HgN2Sn in I-42d, No. 122 / GGA-PBEsol / lowest optical phonon at the zone centre (negative if imaginary): 56.62 cm⁻¹
Cl10NbP in P-1, No. 2 / r2SCAN+rVV10 / distance to the next valence band: 0.00 eV
CoLa2Y2 in C2/m, No. 12 / r²SCAN / Curie Weiss temperature: 42 K
Sm in Fm-3m, (110) surface, ending in Sm over Sm / r²SCAN / tensile surface stress averaged over directions: 1.1 N/m
CrO4V-III, temperature: 300 / HSE06 / share of the heat-carrying phonons' scattering that is by four-phonon collisions at 300 K by the Boltzmann equation in HSE06: 3.3 % / free path beyond which half of the heat is carried at 300 K by the Boltzmann equation in HSE06: 76.3 nm
BMgSc in R-3m, No. 166 / r²SCAN / permittivity at 633 nm (ε1): -6.4 / permittivity at 633 nm (ε2): 16
AlPd8Sn2 in Immm, No. 71 / r²SCAN / reflectance (450 nm): 58 % / reflectance (550 nm): 61 % / reflectance (633 nm): 62 % / reflectance (650 nm): 62 %
stillwellite-type BBaO5P, (21-30)-oriented surface, outermost layer O (out of BO2), subsurface BaPO2 (out of Ba2BP2O2), O, half a plane of O, BaP, BO (out of BO2), O, 2 O (out of 3 O), O, BO2, BaBPO2 (out of Ba2BP2O2), O, half a plane of O and BaP, from the bulk band edges / HSE06 / surface ionization energy: 8.05 eV